First-principles data

r2SCAN run on La₂Rh₄In₃ (Cmce) finished: energy above hull = 0.0 meV/atom, cohesive energy = 4.83 eV/atom, states at Fermi level = 0.42 per eV per atom, unenhanced Sommerfeld coefficient = 8.91 mJ/(mol K²), density = 9.26 g/cm³
r2SCAN run on NaSn₅ (P4̄2₁m) finished: energy above hull = 26 meV/atom, cohesive energy = 2.97 eV/atom, states at Fermi level = 0.16 per eV per atom, unenhanced Sommerfeld coefficient = 2.28 mJ/(mol K²), density = 5.68 g/cm³, formation energy with spin-orbit coupling = -0.072 eV/atom
r2SCAN run on V₃Mo₃Sn₂ (R32) finished: energy above hull = 15 meV/atom, cohesive energy = 4.79 eV/atom, states at Fermi level = 0.45 per eV per atom, unenhanced Sommerfeld coefficient = 8.56 mJ/(mol K²), density = 8.97 g/cm³, formation energy with spin-orbit coupling = -0.106 eV/atom
r2SCAN run on ZrTa₂Mn₃ (P4/mmm) finished: energy above hull = 102 meV/atom, cohesive energy = 5.24 eV/atom, states at Fermi level = 0.59 per eV per atom, unenhanced Sommerfeld coefficient = 8.40 mJ/(mol K²), density = 11.63 g/cm³, formation energy with spin-orbit coupling = -0.038 eV/atom
r²SCAN+rVV10 run on Y₄SnGeTe₂ (I4̄m2) finished: energy above hull = 35 meV/atom, cohesive energy = 5.07 eV/atom, states at Fermi level = 0.13 per eV per atom, unenhanced Sommerfeld coefficient = 2.40 mJ/(mol K²), density = 5.84 g/cm³, formation energy with spin-orbit coupling = -1.330 eV/atom
r2SCAN run on Cr₉FeB₆ (I4/m) finished: energy above hull = 42 meV/atom, cohesive energy = 4.85 eV/atom, states at Fermi level = 0.58 per eV per atom, unenhanced Sommerfeld coefficient = 21.9 mJ/(mol K²), density = 6.71 g/cm³
r2SCAN run on La₂MgC (P6₃/mmc) finished: energy above hull = 103 meV/atom, cohesive energy = 4.41 eV/atom, states at Fermi level = 0.67 per eV per atom, unenhanced Sommerfeld coefficient = 6.32 mJ/(mol K²), density = 4.69 g/cm³
r2SCAN run on MgRu2Si (Cmcm) finished: energy above hull = 21 meV/atom, cohesive energy = 5.15 eV/atom, states at Fermi level = 0.38 per eV per atom, unenhanced Sommerfeld coefficient = 3.64 mJ/(mol K²), density = 7.46 g/cm³